crystal	space group	theory	cell volume V (Z = 4) [Å³]
Ra2YMoO6	Fm-3m, no. 225	PBEsol+U	595.3